Simulation summary

At the HSE06 hybrid DFT level, Au2AgCo2Zn2 (C2/m, monoclinic) (remark: doubtful: it relaxed to a cell whose proportions differ from the given one's by over 8%; another spin order may be lower) shows a total spin moment of 3.87 μB per formula unit. At the r2SCAN meta-GGA level, TlFeInO3 (Pnma, orthorhombic) shows a total spin moment of 0.00 μB per formula unit. According to r2SCAN+U, Rb2NpCl4F2 (C2/m, monoclinic) has a total spin moment of 3.00 μB per formula unit. According to r2SCAN meta-GGA, YNbN2 (P6_3/mmc, hexagonal) has a total spin moment of 0.00 μB per formula unit.